[r2SCAN+U, quasi-harmonic to first order] O4 Ti2 V1 [Cmmm, no. 65]: directionally averaged coefficient of linear thermal expansion αL at 300 K from r2SCAN+U = 7.4 10⁻⁶/K, r2SCAN+U mean CLTE, 300 K to 1000 K = 9.1 10⁻⁶/K, Grüneisen γ (r²SCAN+U, 300 K) = 1.24, r2SCAN+U thermal pressure coefficient at 300 K = 3.68 MPa/K